Ba$_2$CaGaTe$_5$ in Cmc2$_1$, No. 36 by r²SCAN+rVV10 -> hull distance 87 meV per atom, cohesion energy 3.88 eV per atom, mass per unit volume 5.33 g cm⁻³, formation enthalpy with spin-orbit coupling -1.410 eV per atom
C$_{24}$H$_{26}$Cl$_2$N$_4$O$_{12}$ in P2/c, No. 13 by r²SCAN+rVV10 -> elastic modulus c$_{46}$ -7.9 GPa
RbScSeS in Pm, 3 + 3 superlattice by HSE06 -> average distance between S and its 3 nearest neighbours 2.625 Å, average distance between Se and its 3 nearest neighbours 2.739 Å
Ca$_2$Pt$_2$In$_3$ in C2/m, No. 12 by r²SCAN -> DOS at E$_F$ with SOC 0.34 per eV per atom
CdZn$_2$Se$_3$ in Cc, No. 9 by r²SCAN+rVV10 and r²SCAN -> largest longitudinal component of the piezoelectric stress tensor in any direction 0.15 C m⁻², largest longitudinal piezoelectric charge coefficient 2.3 pC/N, maximum shear piezoelectric charge constant 4.0 pC/N, magnitude of d$_h$ 0.2 pC/N, largest longitudinal piezoelectric voltage constant 26.4 mV m/N, square of the maximum thickness-mode electromechanical coupling factor 0.3 %
Zr$_2$ScCo$_3$ in Immm, No. 71 by PBEsol -> enthalpy of formation -0.3 eV per atom
In$_3$AlO$_6$ in R$\bar{3}$, No. 148, O self-interstitial (O$_{i}$) by r²SCAN with HSE06 band edges (remark: further charges may be stable) -> unpaired electron number in the q = +1 state 1, unpaired electron number in the q = 0 state 0.00, unpaired electron number in the q = -2 state 0.00
KGaSi in P$\bar{6}$m2, No. 187 by PBEsol+D3(BJ) -> cell volume per atom 26 Å^3/atom
Co$_2$RhIr$_2$ in Cmmm, No. 65, 193Ir Mössbauer spectrum by r²SCAN -> isomeric shift of iridium referred to Ir metal 0.36 mm/s
BaRhAuSb$_2$ in P4/nmm, No. 129 by r²SCAN+rVV10 -> per-atom electron population of the occupied Sb(5s) states 1.7, centroid of the occupied Sb 5s PDOS (E$_F$ = 0) -9.67 eV, per-atom electron population of the occupied Sb(5p) states 3.7, centroid of the occupied Sb 5p PDOS (E$_F$ = 0) -3.21 eV
Ba2LaAg5Se6 in C2/m by HSE06 with spin–orbit coupling -> thermoelectric power of the undoped crystal at 900 K -414 uV/K
MgPtTe in F$\bar{4}$3m, No. 216 by r²SCAN -> DOS at E$_F$ with SOC 0.12 per eV per atom
silicon monoselenide (SiSe) in Imma, No. 74 by r²SCAN+rVV10 -> mean Bader effective charge Q$_B$ of Si 1.10 e, mean Bader effective charge Q$_B$ of Se -1.10 e
Fm$\bar{3}$m CsF(110) covered by I4/mmm Sm$_2$O$_2$Te(103) by r²SCAN+rVV10 -> interface separation energy 0.630 J/m^2, minimum interfacial distance 2.31 Å, interface dipole potential step ΔV 2.96 eV
EuPS3 in P21/c by r²SCAN -> hull distance 0.0 meV per atom, cohesion energy 4.18 eV per atom, mass per unit volume 3.97 g cm⁻³
ZrNbB$_2$S in P3m1, No. 156 by r²SCAN -> net spin moment 0.0 μ_B/atom
La$_2$Cu$_2$O$_5$ in P$\bar{1}$, No. 2 by r²SCAN -> hull distance 32 meV per atom, cohesion energy 5.69 eV per atom, mass per unit volume 6.93 g cm⁻³
K$_3$GaO$_3$ in C2/m, No. 12 by HSE06 -> electronic dielectric constant 2.65, optical index n 1.63, linear birefringence 0.060, below-bandgap Fresnel reflectance 0.057, electronic polarizability α$_e$ 10.5 Å³ per formula unit
lithium niobate-type magnesium titanate, Ir-on-Ti substitution (IrTi), 12.5% Ir by GW (G0W0 from r²SCAN) (remark: doubtful) -> computed width of the largest electronic gap close to E$_F$ 2.007 eV; vs measured: undoped MgTiO3 (R-3): band gap 3.7 eV (298 K)
Lu$_3$Si$_5$ in contact with GaAs(110) by r²SCAN with HSE06 band edges (remark: this method failed a lab check: a barrier's change between two contacts on one III–V crystal; this method failed a lab check: a barrier's change between two nitrides or other such compounds on Si or Ge) -> n-type barrier height 0.54 eV, p-type barrier height 0.68 eV
spinel MgV$_2$O$_4$, +3% biaxial strain in the (001) plane, other dimensions held by r²SCAN-L (remark: not the ground state) -> net spin moment 0.6 μ_B/atom
chalcopyrite zinc silicon phosphide in I$\bar{4}$2d, No. 122, Sb-on-Si substitution (SbSi), 1 in 8 by r²SCAN -> ΔE$_{sub}$ 2.4 eV
Ca3LaCr2Ti2O12 in P1 by r²SCAN+U -> c-axis electron effective mass 2.6 mₑ, conduction-band effective mass along the [1$\bar{1}$0] axis 4.0 mₑ
GaNbO4 in C2/m by r²SCAN -> electronic dielectric constant 4.21, ionic dielectric constant 10.9, optical index n 2.05, linear birefringence 0.122, below-bandgap Fresnel reflectance 0.119, electronic polarizability α$_e$ 9.22 Å³ per formula unit
C$_{11}$H$_8$BrN$_3$O in P$\bar{1}$, No. 2 by r²SCAN+rVV10 -> per-atom electron population of the occupied C(2p) states 2.6, mean energy of the filled carbon 2p states measured from the valence band edge -5.09 eV, per-atom electron population of the occupied H(1s) states 0.7, mean energy of the filled hydrogen 1s states measured from the valence band edge -6.06 eV, per-atom electron population of the occupied O(2p) states 4.6, mean energy of the filled oxygen 2p states measured from the valence band edge -3.21 eV
SrZn$_2$N$_2$ in C2/m, No. 12 by r²SCAN -> m*$_{DOS}$ (electrons) 0.14 mₑ, effective DOS N$_c$ (T = 300 K) 1.4e+18 cm^-3, splitting between the lowest and second-lowest conduction bands 2.12 eV, hole effective mass 0.75 mₑ, hole density-of-states effective mass 0.93 mₑ, effective valence band density of states (300 K) 2.3e+19 cm^-3
thallium bismuth telluride (TlBiTe$_2$) in R$\bar{3}$m, No. 166 by r²SCAN -> enthalpy of formation -0.4 eV per atom
La4Zn3 in R-3m by r²SCAN -> abs. cross section per particle volume (small sphere in water, 400–700 nm) 19 μm²/μm³, abs. cross section per particle volume (small sphere in water, 700–1350 nm) 5.8 μm²/μm³
Ti2Ni3Cu in P-3m1, neutral Cu vacancy, 36-atom cell, from the pure elements by PET-OMat-S (machine-learned potential) -> energy of formation 1.8 eV
Rh$_2$PdIn$_4$ in I4/mmm, No. 139 by r²SCAN -> Rh-site V$_{zz}$ 2.31 ×10²¹ V/m², EFG asymmetry parameter η at the Rh site 0.30, Pd-site V$_{zz}$ 5.00 ×10²¹ V/m², EFG asymmetry parameter η at the Pd site 0.00, abs(C$_Q$) for Pd 79.7 MHz, highest Pd NQR frequency 23.9 MHz
InSBr in Pmmn by HSE06 -> enthalpy of formation -0.8 eV per atom
LiScBr$_4$ in P2/m, No. 10 by PET-OMAD-S+D3(BJ) (machine-learned potential) -> min. optical phonon freq. at Γ (imag. as negative) 69.93 cm-1